monoclinic Bi₅Na₁₁O₁₁ (Cm, #8) was studied in r2SCAN+rVV10, where its formation energy equals -1.41 eV per atom. Within r²SCAN, rhombohedral B₂BaF₈ (R3̄m, #166) is found to have an E_hull of 14 meV atom⁻¹, a cohesive energy (E_coh) of 5.44 eV per atom and a theoretical density of 3.69 g/cm^3. cubic CuInPd₂ (Fm3̄m, #225) was studied in r²SCAN, where its average volume per atom equals 15.3 Å^3/atom. single-layer InSe supported on RuO₂(110) was studied in r2SCAN+rVV10 with HSE06 band edges (remark: this method failed a lab check: a barrier's change between two contacts, against spectra), where its n-type barrier height equals 1.141 eV and its p-type barrier height equals 1.271 eV.